With r²SCAN, we obtain for BaPbBr3Cl (space group Pmc21) a total spin moment per formula unit of 0.00 μB.
Calculations on MnTiF$_{6}$ (space group R$\bar{3}$, No. 148) with PBEsol+SOC (remark: other calculations of this phase find no net moment) yield a net magnetic moment per formula unit of 5.00 μB.
Calculations on Sr$_{2}$CoVO$_{6}$ (space group Cm, No. 8) with r²SCAN (remark: another spin order may be lower) yield a net moment of 4.0 μB/formula unit.
Calculations on BaCoBi$_{2}$ (space group Cmcm, No. 63) with DFT-LDA yield a total spin moment of 0.20 μB per formula unit.
With r2SCAN+rVV10, we obtain for SbAs$_{2}$Te$_{3}$I$_{3}$ (space group C2/m, No. 12) a net magnetic moment of 0.00 μB per formula unit.
Calculations on alpha-ZnCl$_{2}$ with r2SCAN+rVV10 yield a net moment per formula unit of 0.00 μB.
With r2SCAN+U, we obtain for CuOsO$_{3}$ (space group I4$_{1}$22, No. 98) a total magnetic moment per formula unit of 0.00 μB.
Calculations on TaRhAuMn (space group I$\bar{4}$m2, No. 119) with r²SCAN yield a magnetic moment per formula unit of 0.00 μB.
Calculations on Ti$_{5}$SbTe$_{2}$ (space group I4/mcm, No. 140) with r²SCAN yield a net magnetic moment per formula unit of 0.00 μB.
With LAK, we obtain for MnPSe3 (space group R-3) (remark: in its own antiferromagnetic order) a net moment per formula unit of 0.00 μB.
Calculations on Mn2Ga3 (space group P4/m) with HISS (remark: other calculations of this phase find no net moment) yield a total magnetic moment of 7.61 μB/formula unit.
With r2SCAN+rVV10, we obtain for CsLiMn$_{2}$Sb$_{2}$ (space group I4mm, No. 107) a net magnetic moment per formula unit of 0.00 μB.